Computed values

## HoMg (Pm-3m)
PBEsol, quasi-harmonic to first order, at constant pressure results
constant-pressure heat capacity at room temperature calculated with PBEsol: 50.2 J/(mol K)